When Mn5SnO12 (C2/m, #12) (T = 600 K) is calculated with r2SCAN+U+rVV10, the cubic anharmonic force as a percentage of the harmonic force at classical thermal displacements is 19 and the 4ph percentage of the scattering rate of heat-carrying modes is 9. When Lu2MgSe4 (Fd-3m) (at 600 K) is calculated with r2SCAN+rVV10, the cubic anharmonic force as a percentage of the harmonic force at classical thermal displacements is 28, the 4ph percentage of the scattering rate of heat-carrying modes is 19 and the Wigner coherence term as a percentage of total κ_L is 8. When CuO (I4/m) (at 300 K) is calculated with r²SCAN, the cubic anharmonic force as a percentage of the harmonic force at classical thermal displacements is 20, the 4ph percentage of the scattering rate of heat-carrying modes is 8 and the Wigner coherence term as a percentage of total κ_L is 1. We ran r2SCAN+U on wurtzite MnO (T = 300 K) and found that its cubic anharmonic force as a percentage of the harmonic force at classical thermal displacements is 24, its 4ph percentage of the scattering rate of heat-carrying modes is 23 and its Wigner coherence term as a percentage of total κ_L is 0.00. When Ta2VO6 (C2/m, #12) (T = 300 K) is calculated with r2SCAN+U, the cubic anharmonic force as a percentage of the harmonic force at classical thermal displacements is 15, the 4ph percentage of the scattering rate of heat-carrying modes is 7 and the Wigner coherence term as a percentage of total κ_L is 6. We ran r²SCAN on NaSi (C2/c, #15) (T = 300 K) and found that its cubic anharmonic force as a percentage of the harmonic force at classical thermal displacements is 23, its 4ph percentage of the scattering rate of heat-carrying modes is 22 and its Wigner coherence term as a percentage of total κ_L is 45. When MgZn7Se8 (F-43m, #216) (T = 600 K) is calculated with r²SCAN, the cubic anharmonic force as a percentage of the harmonic force at classical thermal displacements is 29 and the 4ph percentage of the scattering rate of heat-carrying modes is 25. We ran r2SCAN+rVV10 on Mg2HgCdSe4 (I-42m, #121) (T = 300 K) and found that its cubic anharmonic force as a percentage of the harmonic force at classical thermal displacements is 24, its 4ph percentage of the scattering rate of heat-carrying modes is 28 and its Wigner coherence term as a percentage of total κ_L is 6. We ran r2SCAN+U on Ba2La2NiTe2O12 (R-3, #148) (T = 300 K) and found that its cubic anharmonic force as a percentage of the harmonic force at classical thermal displacements is 15, its 4ph percentage of the scattering rate of heat-carrying modes is 7 and its Wigner coherence term as a percentage of total κ_L is 11. When MoNi3 (Pmmn) (at 600 K) is calculated with r²SCAN, the cubic anharmonic force as a percentage of the harmonic force at classical thermal displacements is 20, the 4ph percentage of the scattering rate of heat-carrying modes is 18 and the Wigner coherence term as a percentage of total κ_L is 5. We ran r2SCAN+U on NiMnSc2O6 (P21/c) (at 300 K) and found that its cubic anharmonic force as a percentage of the harmonic force at classical thermal displacements is 14, its 4ph percentage of the scattering rate of heat-carrying modes is 14 and its Wigner coherence term as a percentage of total κ_L is 15. When Bi2Te3 (R3m) (at 300 K) is calculated with r2SCAN+rVV10, the cubic anharmonic force as a percentage of the harmonic force at classical thermal displacements is 21, the 4ph percentage of the scattering rate of heat-carrying modes is 8 and the Wigner coherence term as a percentage of total κ_L is 3. We ran r²SCAN on ZrAl8C7 (R-3m, #166) (T = 300 K) and found that its cubic anharmonic force as a percentage of the harmonic force at classical thermal displacements is 13, its 4ph percentage of the scattering rate of heat-carrying modes is 4 and its Wigner coherence term as a percentage of total κ_L is 2. We ran r²SCAN on AgSbO3 (C2/m) (at 300 K) and found that its cubic anharmonic force as a percentage of the harmonic force at classical thermal displacements is 15, its 4ph percentage of the scattering rate of heat-carrying modes is 16 and its Wigner coherence term as a percentage of total κ_L is 9. When wurtz-kesterite Ag2FeSiS4 (T = 300 K) is calculated with r²SCAN, the cubic anharmonic force as a percentage of the harmonic force at classical thermal displacements is 21, the 4ph percentage of the scattering rate of heat-carrying modes is 24 and the Wigner coherence term as a percentage of total κ_L is 23. When Ca7H12Cl2 (P-6, #174) (T = 300 K) is calculated with r²SCAN, the cubic anharmonic force as a percentage of the harmonic force at classical thermal displacements is 19, the 4ph percentage of the scattering rate of heat-carrying modes is 11 and the Wigner coherence term as a percentage of total κ_L is 4.